DFT results

With r²SCAN+rVV10, we obtain for tetragonal Hf₃Ge₂(110) on gallium selenide (0001) (P6₃/mmc) a closest atomic contact across the interface of 2.44 angstrom and an interface dipole potential of -0.57 eV. With r²SCAN+rVV10, we obtain for rhombohedral PtCoO₂(01-12) on cubic zinc chromite (100) a closest atomic contact across the interface of 1.86 angstrom and an interface dipole potential of -1.02 eV. Calculations on cubic tantalum(110) on monoclinic PrCuS₂(001) with r²SCAN+rVV10 yield a closest atomic contact across the interface of 2.44 angstrom and an interface dipole potential of 0.415 eV. Calculations on Fm-3m NbC(100) on R-3m Bi4Te3(01-15) with r²SCAN+rVV10 yield a closest atomic contact across the interface of 2.80 angstrom and an interface dipole potential of -0.59 eV. With r²SCAN+rVV10, we obtain for tantalum nitride (11-20) (P-62m) on hexagonal trititanium aluminide (10-10) a closest atomic contact across the interface of 2.02 angstrom. With r²SCAN+rVV10, we obtain for hexagonal aluminum diboride (10-12) on tetragonal niobium arsenide (001), coincidence cell 4 a closest atomic contact across the interface of 2.08 angstrom and an interfacial contact potential of 0.976 eV. Calculations on orthorhombic CaNb₂O₄(100) on tetragonal copper aluminum ditelluride (001) with r²SCAN+rVV10 yield a closest atomic contact across the interface of 2.64 angstrom and an interface dipole potential of -1.49 eV. Calculations on cubic MgAg(100) on rhombohedral ScAlCO(01-12) with r²SCAN+rVV10 yield a closest atomic contact across the interface of 2.12 angstrom and an interface dipole potential of 0.74 eV. With r²SCAN+rVV10, we obtain for cubic niobium(110) on cubic thallium bromide (110) a closest atomic contact across the interface of 2.66 angstrom. With r²SCAN+rVV10, we obtain for P4/mmm PdHg(101) on Pnma SrSnO3(010) a closest atomic contact across the interface of 2.31 angstrom and an interface dipole potential of 0.16 eV. With r²SCAN+rVV10, we obtain for cubic aluminum(111) on trigonal silica(01-11) a closest atomic contact across the interface of 1.74 angstrom and an interface dipole potential of -1.12 eV. Calculations on hexagonal magnesium(10-10) on cubic tin telluride (100) with r²SCAN+rVV10 yield a closest atomic contact across the interface of 3.01 angstrom and an interface dipole potential of -0.39 eV. Calculations on cubic titanium nitride (100) on rhombohedral calcium cyanamide (01-12) with r²SCAN+rVV10 yield a closest atomic contact across the interface of 2.33 angstrom and an interface dipole potential of 0.483 eV. With r²SCAN+rVV10, we obtain for tetragonal copper dialuminide (101) on tetragonal CuBSe₂(110) a closest atomic contact across the interface of 2.05 angstrom and an interface dipole potential of 0.16 eV. Calculations on I4/mmm MoSi2(001) on Fdd2 PtF4(110) with r²SCAN+rVV10 yield a closest atomic contact across the interface of 1.59 angstrom and an interface dipole potential of -4.06 eV. With r²SCAN+rVV10, we obtain for orthorhombic barium indate (100) on tetragonal barium hydride chloride (001) a closest atomic contact across the interface of 2.56 angstrom. Calculations on cubic platinum(100) on orthorhombic Pb₂OClF(010) with r²SCAN+rVV10 yield a closest atomic contact across the interface of 2.39 angstrom and an interface dipole potential of 0.382 eV. With r²SCAN+rVV10, we obtain for cubic PrCd(100) on cubic cadmium sulfide (100) a closest atomic contact across the interface of 2.66 angstrom and an interface dipole potential of -1.02 eV. Calculations on hexagonal rhenium(0001) on tetragonal tin dioxide (101) with r²SCAN+rVV10 yield a closest atomic contact across the interface of 2.01 angstrom and an interface dipole potential of -0.90 eV. Calculations on tetragonal FeNi(100) on tetragonal niobium arsenide (001), coincidence cell 2 with r²SCAN+rVV10 yield a closest atomic contact across the interface of 2.39 angstrom and an interfacial contact potential of 0.393 eV. With r²SCAN+rVV10, we obtain for tetragonal Hf₃Te₂(001) on monoclinic vanadium pentoxide (001) a closest atomic contact across the interface of 2.18 angstrom and an interface dipole potential of -3.18 eV. Calculations on hexagonal niobium nitride (10-10) on orthorhombic strontium zirconate (101), coincidence cell 3 with r²SCAN+rVV10 yield a closest atomic contact across the interface of 2.22 angstrom and an interface dipole potential of 1.61 eV. Calculations on orthorhombic palladium monogermanide (011) on trigonal germanium dioxide (10-10) with r²SCAN+rVV10 yield a closest atomic contact across the interface of 1.75 angstrom. With r²SCAN+rVV10, we obtain for cubic ZrRh₃(100) on cubic magnesium oxide (100) a closest atomic contact across the interface of 2.35 angstrom and an interface dipole potential of 1.71 eV.